First-principles data

Compound; Space group; Method; Remark; Magnetic moment [μB per formula unit]
orthorhombic Co2Si; -; DFT (r2SCAN); -; 1.5
tetragonal AuNbTiMn; P4mm; DFT-PBEsol; another spin order may be lower; 2.25
monoclinic Np2UK2Te6; C2/m; r2SCAN+rVV10; -; 10.00
antiperovskite K3OCl; -; hybrid DFT (HSE06); -; 0.00
cubic Pt3SmSe4; Pm-3n; DFT (r2SCAN); 4f moments left out; 0.00
NiHfTe4; P2/c; r2SCAN+rVV10; -; 0.00
trigonal VSnHf2Se8; P3m1; vdW-DF-cx; another spin order may be lower; 1.08
tetragonal NbMnSbO6; P4_2nm; r2SCAN+U; -; 0.00
Ta2Co12P7; P-6; WC; -; 2.36
hexagonal Al3Fe2La; P6/mmm; DFT (r2SCAN); -; 5.49
zircon-type YAsO4; I4_1/amd; DFT (r2SCAN); -; 0.00
monoclinic BiMn2Se; C2/m; hybrid DFT (HSE06); another spin order may be lower; 9.23